Calculated properties

According to PBEsol, Au2HPS4 in #1 (with the lattice vectors of Ag2HPS4) (remark: doubtful) has an orientationally averaged electronic relative permittivity ε_r,∞ of 8.971 and a mean long-wavelength refractive index of 2.995.

At the PBEsol level, IrPTe in P213 shows an orientationally averaged electronic relative permittivity ε_r,∞ of 18.17, a mean long-wavelength refractive index of 4.263 and a birefringence Δn (n_e − n_o) of 0.000.